DFT results

When the Al_{Y} defect in YAlTeO₆ [P3̄1c] is calculated with r2SCAN with HSE06 band edges (remark: further charges may be stable), the emission linewidth at 300 K for electron capture by the +1 charge state is 0.74 eV.

When the Hᵢ defect in Cu₆TaNbSe₈ [F4̄3m] is calculated with r2SCAN with HSE06 band edges, the emission linewidth at 300 K for electron capture by the +1 charge state is 0.45 eV.

We ran r2SCAN with HSE06 band edges on Ta vacancy in Sr2RhTaO6 [I4/m] (remark: further charges may be stable) and found that its emission linewidth at 300 K for electron capture by the -4 charge state is 0.32 eV.

We ran HSE06 on the Oᵢ defect in monoclinic Ga₂O₃ (remark: further charges may be stable) and found that its emission linewidth at 300 K for electron capture by the +1 charge state is 0.91 eV.

We ran r2SCAN with HSE06 band edges on the N_{O} defect in K₂Na₄Be₂O₅ [P4₂/mnm] (crystallographic position 8j, x/a = 0.23, y/b = 0.23, z/c = 0.36) and found that its PL band width W(300 K) for hole capture by the -1 state is 0.63 eV.

When the Ga_{Sb} defect in antimonselite (Sb₂Se₃) (4c (0.36, 0.25, 0.96)) is calculated with r2SCAN+rVV10 with HSE06 band edges (remark: further charges may be stable), the PL band width W(300 K) for hole capture by the -2 state is 0.40 eV.

We ran r2SCAN with HSE06 band edges on the Al_{La} defect in Ruddlesden-Popper SrLa₂Al₂O₇ [I4/mmm] and found that its emission linewidth at 300 K for electron capture by the +1 charge state is 0.67 eV.

When the Teᵢ defect in LaBi₃Te₆ [P2₁/m] is calculated with r2SCAN+rVV10 with HSE06 band edges, the PL band width W(300 K) for hole capture by the +1 state is 0.26 eV.